Simulation summary

With PBE0, we obtain for Ca_{Zr}–Ti_{Zr} in monoclinic zirconium dioxide an E_bind (positive if bound) for Ca_{Zr}′′ + Ti_{Zr}× → (Ca_{Zr}–Ti_{Zr})′′ of 0.35 eV and an E_bind (positive if bound) for Ca_{Zr}′′ + Ti_{Zr}′ → (Ca_{Zr}–Ti_{Zr})′′′ of -0.25 eV.
With DFT-r2SCAN, we obtain for BaRh2P2 (space group C2/c, No. 15) a ħω_p (intraband, unscreened) of 2.43 eV, a smallest principal Drude plasma energy ħω_p of 2.02 eV, an energy of the lowest plasmon mode of 13.55 eV, an opaque-surface solar absorptance α_sol of 50 %, a VLT (10 nm film) of 35 % and an energy width ΔE of the hyperbolic window of 0.00 eV.
Calculations on Ti2VO6 (space group P4_2/mnm, No. 136) with r2SCAN+U yield a nearest-neighbour V–O distance of 1.91 angstrom and a nearest-neighbour Ti–O distance of 1.93 angstrom.
With DFT-r2SCAN, we obtain for LaZnPO (space group P4/nmm, No. 129) (at 300 kelvin) a lattice thermal conductivity κL in the a direction of 10 W/mK, a LTC along the b-axis of 10 W/mK and a κL along c of 3.7 W/mK.
With HSE06 + SOC, we obtain for mobile electrons in beta-bismuth arsenate a maximum S²σ/τ at 300 K of 14 ×10¹⁰ W/(m K² s), a maximum S²σ/τ at 600 K of 33 ×10¹⁰ W/(m K² s) and a maximum S²σ/τ at 900 K of 46 ×10¹⁰ W/(m K² s).
With rVV10, we obtain for SnSbSe3 (space group R-3) a lowest optical-branch frequency at the BZ center (negative for an imaginary mode) of 29.93 cm^-1.
With DFT-r2SCAN, we obtain for the (001) surface of LaAsO3 (space group P21/m) (ending in O over As, from the bulk band edges) a surface EA of 2.26 eV.
With DFT-HSE06, we obtain for the F_{O} defect (site 4 of 5) in ScAlTiO5 (space group Cmc2_1, No. 36) (1/30 substitution) a calculated largest Eg near the Fermi energy of 3.004 eV, a calculated E_LUMO − E_HOMO of 2.088 eV, a total magnetic moment per cell of 1 μ_B and a maximum local spin moment of 0.711 μ_B.
Calculations on LaMgAuTe3 (space group P2_1/m, No. 11) with r2SCAN+rVV10 yield a G-modulus of 17.3 GPa, an elastic modulus (E) of 45.9 GPa, a Poisson ratio of 0.32, a ρ of 7.21 g/cm^3, a bulk modulus −V(∂P/∂V) of 41.9 GPa and an elastic anisotropy (universal index) of 3.1.
With r2SCAN+rVV10, we obtain for a Zr3Al3C5(0001)/TaSb2(20-1) stack a work of separation of 2.01 J/m2, a shortest interatomic distance across the interface of 2.65 angstrom and a work function of Zr3Al3C5 minus that of TaSb2 of -2.05 eV.
Calculations on K4HF3 (space group Pm-3m, No. 221) with DFT-r2SCAN yield a calculated bandgap of 4.71 eV.
With DFT-r2SCAN, we obtain for Sc2Ir3Ga (space group P-3m1, No. 164) a cell volume per atom of 15.5 Å³/atom.
Calculations on Y3Bi2Se (space group Immm, No. 71) with r2SCAN+rVV10 yield an energy width ΔE of the hyperbolic window of 0.00 eV and an average imaginary part of the interband relative permittivity (800–2500 nm) of 3.8.
With r2SCAN+rVV10, we obtain for TlGd4Al3Ta2O16 (space group C2/c, No. 15) a ρ of 8.20 g/cm^3, an energy relative to the most stable decomposition products of 25 meV per atom and a cohesive energy of 6.97 eV per atom.
With DFT-r2SCAN, we obtain for Mn2CoGa (space group Imm2, No. 44) (at 600 kelvin) (remark: metallic, and in good metals electrons carry most of the heat; the lattice part leaves out scattering by electrons, so may be too high) a κL of 7.0 W/mK, a lattice thermal conductivity κl in the absence of isotopic disorder of 7.0 W/mK, a κL at 100 nm grain size of 6.1 W/mK, a lattice heat diffusivity of 2.3 mm²/s, a CV per unit volume of 3.10 MJ/(m³ K) and a mode-heat-capacity-weighted average anharmonic linewidth as a percentage of frequency of 1.7.
Calculations on Sr4Bi2N (space group I4/mmm, No. 139) with r2SCAN+rVV10 yield a resistivity × MFP, worst axis of 58.6 ×10⁻¹⁶ Ω m².